HISS+SOC run on Ag3Sb (Pmmn), +1.5% biaxial strain in the (010) plane finished: mean density of states in a window of roughly ±0.2 eV centred on EF = 0.111 states/eV per atom, energy relative to the unstrained structure = 2.724 meV atom⁻¹, average in-plane stress (σxx + σyy)/2 (tensile > 0) = 1.479 GPa
rMS-RPBEl run on ScCu2Al3 (P6/mmm, hexagonal), in the YCu2Al3 lattice finished: mean density of states in a window of roughly ±0.2 eV centred on EF = 0.297 states/eV per atom